Simulation summary

Q: What does PBEsol give for GaHf4N2Sn [P-6m2, No. 187]?
A: The conventional cell volume (Z = 1) is 125.6 Å³ and the volume per atom is 15.70 Å³.

Q: What does HSE06 give for SiSrZn [P-6m2, No. 187]?
A: The conventional cell volume (3 atoms) is 72.95 Å³.